{"formula": "zirconium dodecaboride", "sg": "Fm-3m", "observed": "superconducting temperature 6 K (UB12 type, single crystal)", "xc": "isotropic Eliashberg theory in PBEsol", "superconducting transition temperature from isotropic Eliashberg theory [K]": 2.7}
{"formula": "Zr2Nb5Pb", "sg": "P4/mmm", "xc": "isotropic Eliashberg theory in r²SCAN", "superconducting transition temperature from isotropic Eliashberg theory [K]": 8.7}